DFT results

With r²SCAN, we obtain for YCu2BiO2Se2 (#8) a CBM effective mass of 0.34 m₀.
With r²SCAN+rVV10, we obtain for Y3AsSe6 (Cmc21) a CBM effective mass of 0.65 m₀.
With mTASK, we obtain for Ag2Al2SeS3 (#5) a CBM effective mass of 0.27 m₀.
Calculations on RaSeF (#12) with r²SCAN+rVV10 yield a CBM effective mass of 1.30 m₀.
Calculations on Li2MgGeSe4 (#82) with WC yield a CBM effective mass of 0.64 m₀.
With r²SCAN+rVV10, we obtain for Rb2NiS2 (Immm) a CBM effective mass of 1.20 m₀.
Calculations on Cs2WS4 (Pnma) with r²SCAN+rVV10 yield a CBM effective mass of 1.60 m₀.
With r²SCAN+rVV10, we obtain for CuClF10 (#14) a CBM effective mass of 2.90 m₀.
With r²SCAN, we obtain for Pb3CdSnS5 (#160) (remark: doubtful) a CBM effective mass of 0.28 m₀.
With r²SCAN+rVV10, we obtain for NaClO4·2H2O (#2) a CBM effective mass of 0.59 m₀.
With r²SCAN+rVV10, we obtain for Li3CeSc2Te6 (#12) a CBM effective mass of 0.62 m₀.
Calculations on CsYZnSe3 (Cmcm) with r²SCAN+rVV10 yield a CBM effective mass of 0.63 m₀.
With PBEsol+D3, we obtain for CsPbO6I (#149) a CBM effective mass of 0.52 m₀.
Calculations on ZnGaON (#156) with HSE06 with spin-orbit coupling where it matters, over all directions yield a CBM effective mass of 0.23 m₀.
When Ne (solid, Fm-3m) is measured, the electron mass is 0.5 m_e (from Wannier series of CH3I impurity, impurity exciton spectra). Calculations on neon (#225) with LDA+SOC yield a CBM effective mass of 0.77 m₀.
With r²SCAN, we obtain for NaSrPaO4 (#74) a CBM effective mass of 7.70 m₀.
With r²SCAN+U+rVV10, we obtain for MnBr2·4H2O (#14) a CBM effective mass of 0.38 m₀.
With r²SCAN+rVV10, we obtain for FrRbTe5 (#8) a CBM effective mass of 0.26 m₀.
Calculations on CuCd(AsO4)(OH) (#62) with r²SCAN yield a CBM effective mass of 7.50 m₀.
With r²SCAN, we obtain for Cs4Ag2PBi (#38) (remark: doubtful: two programs disagree under PBEsol) a CBM effective mass of 0.32 m₀.
With GGA-PBEsol, we obtain for ZrSnGe2O8 (#65) (1 + 1 superlattice) a CBM effective mass of 0.30 m₀.
With r²SCAN+rVV10, we obtain for Au2SCl2 (P-1) a CBM effective mass of 0.65 m₀.
Calculations on Cs4Ge3Br10 (I4/mmm) with r²SCAN+rVV10 yield a CBM effective mass of 0.23 m₀.
With GLLB-SC, we obtain for Na2InBiI6 (#146) (-0.5% biaxial strain in the (0001) plane) a CBM effective mass of 0.85 m₀.